r2SCAN+rVV10 predicts that melt-quenched amorphous (HfO$_2$)$_{0.787}$(Al$_2$O$_3$)$_{0.124}$(ZrO$_2$)$_{0.09}$ (remark: a learned potential made the glass; this method failed its lab check; its conductivities tend to be low) has a Allen-Feldman thermal conductivity (600 K) of 0.987 W/(m K). r2SCAN predicts that Sr3Ge2O7 (I4/mmm) has an elastic constant (C11) of 265 GPa, an elastic constant (C12) of 88.3 GPa, an elastic constant (C13) of 97.9 GPa, an elastic constant (C33) of 273 GPa, an elastic constant (C44) of 91.4 GPa and an elastic constant (C66) of 128 GPa. r2SCAN+rVV10 gives RuCaNaCl$_6$ (P$\bar{3}$1c) an electron density of states mass of 12 m_e, an effective density of conduction states at 300 K of 1.1e+21 per cm³, a distance to the next conduction band of its spin of 0.00 eV, a hole mass of 14 m_e, a hole density of states mass of 12 m_e and an effective density of valence states at 300 K of 1e+21 per cm³. r2SCAN+rVV10 gives the face-centered cubic Au (111)/orthorhombic As$_2$O$_5$ (110) interface, lattice match 2 a shortest distance across of 2.35 Å and an interface dipole of -1.37 eV.